{"formula": "(101) tetragonal scheelite bismuth vanadate surface", "case": "9.3 Å thin film", "xc": "r2SCAN+D3(BJ)-ATM", "surface ionization potential (IP) [eV]": 6.4}
{"formula": "(001) tetragonal zinc diphosphide surface", "case": "Zn-terminated, with P beneath, from the bulk band edges", "xc": "HSE06 hybrid DFT", "surface ionization potential (IP) [eV]": 5.3}
{"formula": "(110) V4Co5Sb5 surface", "sg": "I-4", "case": "terminated by half a layer of Sb, with Co beneath, from the bulk band edges", "xc": "HSE06 hybrid DFT", "surface ionization potential (IP) [eV]": 5.0}
{"formula": "(110) Al4Sb3As surface", "sg": "P-43m", "case": "Al2SbAs-terminated, with Al beneath, from the bulk band edges", "xc": "HSE06 hybrid DFT", "surface ionization potential (IP) [eV]": 5.2}
{"formula": "(010) double perovskite Sr2LuBiO6 surface", "case": "5.9 Å thin film", "xc": "optB88-vdW", "surface ionization potential (IP) [eV]": 4.8}
{"formula": "RuGa3", "sg": "P42/mnm", "case": "(001) surface, ending in Ga over Ga, from the bulk band edges", "xc": "r2SCAN meta-GGA", "surface ionization potential (IP) [eV]": 4.2}
{"formula": "(101) GaAl2N3 surface", "sg": "Cm", "case": "Ga2AlN3-terminated, with Al3N3 beneath, from the bulk band edges", "xc": "r2SCAN meta-GGA", "surface ionization potential (IP) [eV]": 6.2}
{"formula": "(11-2) BaGe(AsO4)2 surface", "sg": "C2/m", "case": "O-terminated, with O, O, O and BaGeAs2 beneath, from the bulk band edges", "xc": "r2SCAN meta-GGA", "surface ionization potential (IP) [eV]": 8.1}